Calculated properties

Q: What does r²SCAN+SOC give for Si₄C₃Ge (space group Pmm2) (+1% biaxial strain parallel to (001))?
A: The DOS near EF (about ±0.2 eV) is 0.091 states/eV per atom and the mean in-plane stress (negative in compression) is 3.033 GPa.

Q: What does sX-LDA give for Sc₃Te₂Se (space group P3̄m1) (uniaxial ε_[0001] = -4.5%, ε⊥ = 0)?
A: The DOS near EF (about ±0.2 eV) is 0.524 states/eV per atom.

Q: What does LDA give for infinite-layer SrCuO₂ (-2.4% biaxial strain parallel to (100))?
A: The DOS near EF (about ±0.2 eV) is 0.175 states/eV per atom, the average Fermi velocity is 6.778 10⁵ m/s, the strain energy per atom is 12.37 meV per atom and the mean in-plane stress (negative in compression) is -6.677 GPa.

Task: estimate the r2SCAN result for intermetallic NiAgRh₅ (space group R3m).
Answer: DOS near EF (about ±0.2 eV) 1.113 states/eV per atom, spin polarisation in the vicinity of the Fermi level -7.16 % and maximum spin magnetic moment on a single atom 0.853 Bohr magnetons

Task: estimate the PBEsol result for intermetallic Sc₃TaCo₄ (space group P4/mmm) ((001) biaxial strain, ε∥ = +2%, ε⊥ = 0).
Answer: DOS near EF (about ±0.2 eV) 0.953 states/eV per atom, strain energy per atom 10.88 meV per atom and mean in-plane stress (negative in compression) 6.449 GPa

Task: estimate the vdW-DF-cx result for Sc4PtCo2Ga (space group R-3m).
Answer: DOS near EF (about ±0.2 eV) 0.564 states/eV per atom, spin polarisation in the vicinity of the Fermi level 3.95 % and maximum spin magnetic moment on a single atom 0.748 Bohr magnetons

Q: What does HSE06 give for a (100)-oriented surface of intermetallic Ti₆MoCu (space group I4/mmm) (10.7 Å thick layer)?
A: The DOS near EF (about ±0.2 eV) is 0.739 states/eV per atom.

Task: estimate the r2SCAN result for a (110)-oriented surface of Zr₂Ni₂GeSb (space group I4̄2d) (6.3 Å thick layer).
Answer: DOS near EF (about ±0.2 eV) 0.369 states/eV per atom

Q: What does LDA give for NiInGaTe4 (space group I-4)?
A: The DOS near EF (about ±0.2 eV) is 0.808 states/eV per atom.

Task: estimate the optB88-vdW result for CoNiAl2 (space group Cm) (on the lattice of PtNiAl2).
Answer: DOS near EF (about ±0.2 eV) 0.817 states/eV per atom, average Fermi velocity 2.660 10⁵ m/s, spin polarisation in the vicinity of the Fermi level -28.79 % and maximum spin magnetic moment on a single atom 0.511 Bohr magnetons

Task: estimate the optB86b-vdW result for Sn₂SSeTe₂ (space group P3m1) (-1% biaxial strain parallel to (0001)).
Answer: DOS near EF (about ±0.2 eV) 0.363 states/eV per atom

Q: What does SOGGA give for VIrCoSn (space group F-43m)?
A: The DOS near EF (about ±0.2 eV) is 0.967 states/eV per atom, the average Fermi velocity is 1.590 10⁵ m/s, the spin polarisation in the vicinity of the Fermi level is 39.76 % and the maximum spin magnetic moment on a single atom is 1.380 Bohr magnetons.

Task: estimate the SCAN result for intermetallic WMoIrCu (space group Pmm2).
Answer: DOS near EF (about ±0.2 eV) 0.636 states/eV per atom and average Fermi velocity 4.188 10⁵ m/s

Task: estimate the PBEsol+SOC result for SmCo3B2 (space group P6/mmm) (-1.2% uniaxial strain along [0001]).
Answer: DOS near EF (about ±0.2 eV) 1.790 states/eV per atom, maximum spin magnetic moment on a single atom 5.234 Bohr magnetons and largest absolute orbital contribution to an atom's magnetic moment 2.160 Bohr magnetons

Q: What does MS2 give for intermetallic YTi₂Co₃ (space group P4/mmm) (remark: doubtful)?
A: The DOS near EF (about ±0.2 eV) is 0.845 states/eV per atom.

Task: estimate the HSE06 result for intermetallic TaRhRu₂ (space group I4̄m2) (at the lattice parameters of TaRhCu₂).
Answer: DOS near EF (about ±0.2 eV) 0.655 states/eV per atom and average Fermi velocity 5.718 10⁵ m/s

Q: What does LDA give for Mo2TiSe6 (space group C2/m) (on the lattice of Zr2TiSe6)?
A: The DOS near EF (about ±0.2 eV) is 0.547 states/eV per atom.

Q: What does PBEsol give for a (112̄0) surface slab of intermetallic PtPdNi₂ (approximately 8 Å thick, with Co on the outermost Pd sites)?
A: The DOS near EF (about ±0.2 eV) is 1.577 states/eV per atom, the spin polarisation in the vicinity of the Fermi level is -72.66 % and the maximum spin magnetic moment on a single atom is 2.110 Bohr magnetons.

Q: What does PBEsol give for Mo8FeW (space group P-1) (remark: not the ground state)?
A: The DOS near EF (about ±0.2 eV) is 0.696 states/eV per atom, the spin polarisation in the vicinity of the Fermi level is 11.05 %, the G_VRH is 119.5 GPa, the E_VRH is 312.5 GPa, the maximum spin magnetic moment on a single atom is 2.312 Bohr magnetons and the VRH Poisson's ratio is 0.308.

Q: What does r2SCAN give for Y₂Fe₃CoGe₄ (yttrium iron cobalt germanide) (space group C222)?
A: The DOS near EF (about ±0.2 eV) is 0.677 states/eV per atom, the spin polarisation in the vicinity of the Fermi level is -34.92 % and the maximum spin magnetic moment on a single atom is 2.363 Bohr magnetons.

Q: What does HSE06 give for a (110)-oriented surface of orthorhombic dimolybdenum carbide (11.1 Å thick layer)?
A: The DOS near EF (about ±0.2 eV) is 0.418 states/eV per atom.

Task: estimate the PBEsol result for the (10-10) surface of YTaN2 (space group R-3m) (5.6 Å film).
Answer: DOS near EF (about ±0.2 eV) 0.595 states/eV per atom

Q: What does AM05 give for VMn₂Ge (vanadium manganese germanide) (space group P4/mmm) (-1.2% biaxial strain parallel to (100))?
A: The DOS near EF (about ±0.2 eV) is 0.792 states/eV per atom, the average Fermi velocity is 2.321 10⁵ m/s, the spin polarisation in the vicinity of the Fermi level is -61.47 % and the maximum spin magnetic moment on a single atom is 0.581 Bohr magnetons.

Q: What does BEEF-vdW give for intermetallic Hf₅Ag₃ (space group P4/mmm)?
A: The DOS near EF (about ±0.2 eV) is 0.670 states/eV per atom.

Task: estimate the r2SCAN result for Zr₃C₂ (zirconium carbide) (space group P3̄m1).
Answer: DOS near EF (about ±0.2 eV) 0.515 states/eV per atom, orientationally averaged unscreened plasma frequency 3.428 eV, intraband plasma frequency ωp (E ∥ ab) 3.826 eV, c-axis Drude plasma frequency 2.446 eV, mean ρ0 × λ over crystal directions 16.31 10⁻¹⁶ Ω m² and product of resistivity and electron mean free path in the ab plane 13.06 10⁻¹⁶ Ω m²

Q: What does r²SCAN+rVV10 give for Ga₄SSeTe₄ (space group R3m)?
A: The DOS near EF (about ±0.2 eV) is 0.311 states/eV per atom.

Q: What does LDA give for intermetallic MgScNi (space group P6̄2m)?
A: The DOS near EF (about ±0.2 eV) is 0.936 states/eV per atom.

Q: What does LDA give for intermetallic Ag₄Sn (space group R3̄m)?
A: The DOS near EF (about ±0.2 eV) is 0.292 states/eV per atom.

Q: What does HSE12 give for intermetallic Ni₂Ga₂Al (space group P3̄m1)?
A: The DOS near EF (about ±0.2 eV) is 0.194 states/eV per atom.

Task: estimate the HSEsol+SOC result for Ti₂RhC (titanium rhodium carbide) (space group P6₃/mmc) (at the lattice parameters of V₂RhC).
Answer: DOS near EF (about ±0.2 eV) 0.297 states/eV per atom

Task: estimate the HSEsol result for intermetallic AuAg₂Zn (space group I4̄m2).
Answer: DOS near EF (about ±0.2 eV) 0.231 states/eV per atom and average Fermi velocity 15.21 10⁵ m/s

Task: estimate the r2SCAN result for intermetallic TaCuZn₂ (space group P4mm).
Answer: DOS near EF (about ±0.2 eV) 0.382 states/eV per atom, average Fermi velocity 6.846 10⁵ m/s, orientationally averaged unscreened plasma frequency 6.196 eV, intraband plasma frequency ωp (E ∥ ab) 6.702 eV, c-axis Drude plasma frequency 5.033 eV and mean ρ0 × λ over crystal directions 9.950 10⁻¹⁶ Ω m²